* FeP2O7 in P2_1/c: r2SCAN+U iron site moment 4.09 μ_B
* HgZn2PuO6 in P1: r²SCAN plutonium site moment 1.84 μ_B
* LaPdO3 in R-3c: r²SCAN palladium site moment 0.17 μ_B
* Tl2GdP2S7 in C2/m: r2SCAN+rVV10 gadolinium site moment 6.98 μ_B
* Li4FeRhO6 in C2: r2SCAN+U iron site moment 3.76 μ_B, rhodium site moment -0.73 μ_B
* Ir2CoSi in Cmcm: r²SCAN iridium site moment 0.23 μ_B, cobalt site moment 1.99 μ_B
* Sr3CaFe4O12 in P4/mmm: r2SCAN+U iron site moment 3.47 μ_B
* Ti6Zn2CN in Fm-3m: r²SCAN titanium site moment 0.06 μ_B
* EuRu2Ge2 in I4/mmm: r²SCAN europium site moment 6.75 μ_B, ruthenium site moment -0.03 μ_B
* TiFeRuIr in F-43m: r²SCAN titanium site moment 0.06 μ_B, iron site moment 3.48 μ_B, ruthenium site moment 0.78 μ_B, iridium site moment 0.50 μ_B
* AgMnIn4S8 in R3m: r²SCAN silver site moment -0.05 μ_B, manganese site moment 3.89 μ_B
* Ba8EuB6N12 in Pm-3m: r²SCAN europium site moment 6.72 μ_B
* MoCoP in Pnma: r²SCAN molybdenum site moment -0.15 μ_B, cobalt site moment 0.38 μ_B
* Ni4RhGa in P-1: r²SCAN rhodium site moment 0.31 μ_B
* Np2O2Br5 in C2/m: r2SCAN+U neptunium site moment 2.22 μ_B, oxygen site moment -0.15 μ_B
* EuGe2O5 in C2/c: r²SCAN europium site moment 6.62 μ_B
* EuSc3(BO3)4 in C2/c: r²SCAN europium site moment 6.03 μ_B
* NaCu2HgCl6 in C2/c: r2SCAN+U+rVV10 copper site moment 0.33 μ_B
* Fe3RhAs8 in P2/m: r²SCAN rhodium site moment 0.24 μ_B
* Tl2UI4F2 in C2/m: r2SCAN+U uranium site moment 1.57 μ_B, fluorine site moment -0.04 μ_B
* Nb2Cu3Al in P63/mmc: r²SCAN niobium site moment 0.55 μ_B, copper site moment 0.07 μ_B
* CeSnOSe2 in P4/nmm: r2SCAN+rVV10 cerium site moment 0.61 μ_B, oxygen site moment -0.03 μ_B
* Sr5Al2Bi in I4/mcm: r²SCAN aluminum site moment 0.09 μ_B, bismuth site moment 0.05 μ_B
* Ca8ZnSn2 in C2/m: r²SCAN zinc site moment -0.11 μ_B
* Rb2PaU3O12 in R-3m: r²SCAN uranium site moment 0.30 μ_B
* K2PbUBr8 in P2/m: r2SCAN+U uranium site moment 1.94 μ_B
* Na2MnScTe4 in P2/m: r2SCAN+rVV10 manganese site moment 4.19 μ_B, scandium site moment 0.03 μ_B
* PuAm4O10 in I4/mmm: r²SCAN plutonium site moment 3.52 μ_B